B20 CrGe [P2_13] / optB86b-vdW / theoretical band gap 0.00 eV
ordered SrAgP0.5As0.5 [P-6m2], P = 2 GPa / PET-MAD-S 1.6+D3(BJ) (machine-learned potential) (remark: without LO-TO splitting) / top optical phonon 235 cm⁻¹
Ca3Re4Ge4 [I-43m] / r2SCAN meta-GGA / largest atomic moment 0.35 μB / magnetisation 0.00 T / size of the spin polarisation at Fermi level 0.00 % / lead of parallel spins over the best other order -9 meV per magnetic atom
Cd(H2PO3)2·H2O [P-1] / HSE06 hybrid DFT / theoretical band gap 6.98 eV
BaMnRhO6 [P312], at T = 300 K / r2SCAN meta-GGA / lattice thermal conductivity within one 100 nm grain (a) 5.4 W/(m K) / lattice thermal conductivity within one 100 nm grain (b) 5.4 W/(m K) / lattice thermal conductivity within one 100 nm grain (c) 2.2 W/(m K)
Rb2Li14Pb3O14 [Immm], oxygen vacancy (VO), Wyckoff position 8m at (0.29, 0, 0.25), chemical-potential limit giving the lowest defect formation energy / r2SCAN with HSE06 band edges (remark: further charges may be stable) / formation energy with Fermi level at valence band top (charge +2) -1.87 eV / formation energy with Fermi level at valence band top (charge +1) -0.19 eV / formation energy with Fermi level at valence band top (charge 0) 1.67 eV
Pd3Al [I4/mmm] / N12-SX / density of states within about 0.2 eV of the Fermi level 0.345 states/eV per atom / mean Fermi velocity 7.092 10⁵ m/s
Mg2CoTa2O8 [C2/c] / r2SCAN+U / energy of formation -2.89 eV per atom